optPBE-vdW run on monoclinic barium strontium oxide BaSr2O3 in C2/m (remark: doubtful: it includes the strain energy of another functional's geometry) finished: energy relative to the Immm order = -1.603 meV/atom